First-principles data

| Compound | Space group | Method | Remark | Result |
|---|---|---|---|---|
| cubic YMg(100)/cubic RuS₂(100) Schottky contact | - | r2SCAN+rVV10 with HSE06 band edges | this method failed a lab check: a barrier's change between two metals on one substrate | Schottky barrier height for electrons 0.29 eV; Schottky barrier height for holes 1.46 eV |
| TlIn₃S₅ | #12 | r2SCAN | - | average vibrational frequency of the thallium atoms 35 cm-1; average vibrational frequency of the indium atoms 115 cm-1; average vibrational frequency of the sulfur atoms 226 cm-1 |